Computed values

Task: estimate the DFT-r2SCAN result for CaIr2P (space group I4_1/amd).
Answer: mean Bader charge (Ca) 1.41 e, mean Bader charge (Ir) -0.68 e and mean Bader charge (P) -0.06 e

Q: What does r2SCAN+U give for RbK2GdCr2O8 (space group C2)?
A: The mean Bader charge (Rb) is 0.88 e, the mean Bader charge (K) is 0.86 e, the mean Bader charge (Gd) is 2.19 e, the mean Bader charge (Cr) is 2.09 e and the mean Bader charge (O) is -1.12 e.